DFT results

1. orthorhombic WCrP2 (space group Imm2, no. 44): r²SCAN net magnetic moment μ 0.0 μB/atom
2. tetragonal MnFeAs (space group P4/nmm): r²SCAN (remark: the magnetic order is undecided) net magnetic moment μ 0.9 μB/atom
3. tetragonal Sc2FeC2 (space group I4/mmm, no. 139): r²SCAN net magnetic moment μ 0.0 μB/atom
4. cubic perovskite cesium manganese chloride, under biaxial strain of +1.5% in the (001) plane: LDA net magnetic moment μ 0.0 μB/atom
5. thortveitite-type manganese pyrovanadate: HSE06 net magnetic moment μ 0.0 μB/atom
6. orthorhombic lanthanum cuprate: r2SCAN+U net magnetic moment μ 0.0 μB/atom